DFT results

Calculations on orthorhombic La₁₂Fe₆Zn (Immm, orthorhombic) with r2SCAN yield a formation energy of 0.13 eV per atom.
With OFR2, we obtain for tetragonal MgZr₄In₅ (P4/mmm, tetragonal) (remark: doubtful: it includes the strain energy of another functional's geometry) a formation energy of -0.33 eV per atom.
With r2SCAN, we obtain for orthorhombic U₂Co₃Si₅ (Ibam, orthorhombic) a formation energy of -0.57 eV per atom.
Calculations on trigonal TiZrPtS₆ (P3m1, trigonal) with LDA (remark: doubtful: it includes the strain energy of another functional's geometry) yield a formation energy of -1.17 eV per atom.
Calculations on cubic LaAgZn₂ (F-43m, cubic) with HSE06 yield a formation energy of -0.26 eV per atom.
With r2SCAN+U, we obtain for monoclinic Ba₄FeNbO₈ (P2₁/c, monoclinic) a formation energy of -2.93 eV per atom.
Calculations on ScNiSn (P-62m) with r2SCAN yield a formation energy of -0.64 eV per atom.
Calculations on Ca5Y4Ge10 (Cmmm) with r2SCAN yield a formation energy of -0.79 eV per atom.
Calculations on monoclinic Na₂Al₂SeS₃ (C2, monoclinic) with r2SCAN yield a formation energy of -1.37 eV per atom.
Calculations on trigonal MgLaAu₂Zn₂ (P-3m1, trigonal) with HSE06 yield a formation energy of -0.58 eV per atom.
Calculations on Lu2PdAl6 (P-3m1) with r2SCAN yield a formation energy of -0.55 eV per atom.
Calculations on orthorhombic NbW₂Mo₃ (Cmmm, orthorhombic) with r2SCAN yield a formation energy of -0.05 eV per atom.
Calculations on CeAsO3 (P21/c) with r2SCAN+U yield a formation energy of -2.73 eV per atom.
With PBEsol, we obtain for tetragonal Zr₂Ge (P4/nmm, tetragonal) a formation energy of -0.74 eV per atom.
Calculations on LiLa2AgO2Se2 (P-4m2) with HSE06 yield a formation energy of -2.41 eV per atom.
Calculations on cubic MgPtBi (F-43m, cubic) with r2SCAN+rVV10 yield a formation energy of -0.57 eV per atom.
Calculations on tetragonal RhIr₂Al₃ (P4/mmm, tetragonal) with vdW-DF-C09 yield a formation energy of -0.98 eV per atom.
Calculations on ScHf3Nb2 (P-62m) with MS2 (remark: doubtful: it includes the strain energy of another functional's geometry) yield a formation energy of 0.15 eV per atom.
With PBEsol, we obtain for InAl2NP2 (Imm2) a formation energy of -0.53 eV per atom.
With MACE-MPA-0 (machine-learned potential), we obtain for orthorhombic Cu₃Al₅ (Amm2, orthorhombic) a formation energy of -0.08 eV per atom.
With HSE06, we obtain for orthorhombic Rb₄ZrTiBi₄ (I222, orthorhombic) a formation energy of -0.41 eV per atom.
With r2SCAN, we obtain for TaW2 (C2/m) a formation energy of -0.10 eV per atom.
With r2SCAN+rVV10, we obtain for orthorhombic AgBiSnS₄ (Imma, orthorhombic) a formation energy of -0.39 eV per atom.
With rSCAN, we obtain for rhombohedral Sr₂Al₃Ge (R-3m, rhombohedral) (remark: doubtful: it includes the strain energy of another functional's geometry) a formation energy of -0.36 eV per atom.